First-principles data

BaRuAsF (P4/nmm)
functional: r2SCAN
remark: metallic, and in good metals electrons carry most of the heat
bulk over shear modulus: 1.98
longitudinal sound speed: 4.44 km/s
transverse sound speed: 2.44 km/s
mean sound speed: 2.72 km/s
Debye temperature: 296 K
minimum lattice thermal conductivity: 0.69 W/(m K)